Calculated properties

r2SCAN predicts that Pt3PdTi4Ge4 (space group #215) has a lowest zone-center optical phonon frequency (negative if imaginary) of 106.8 cm^-1.
r2SCAN gives PtGdCdGe2 (space group #119) a lowest zone-center optical phonon frequency (negative if imaginary) of 56.41 cm^-1.
PET-MAD-S 1.6+D3(BJ) (machine-learned potential) predicts that ScRhTe (space group F-43m) (+2.25% biaxial strain in the (001) plane) has a lowest zone-center optical phonon frequency (negative if imaginary) of 168.1 cm^-1.
PET-OMat-S (machine-learned potential) gives SrYRu2Si2 (space group P4mm) a lowest zone-center optical phonon frequency (negative if imaginary) of 105.2 cm^-1.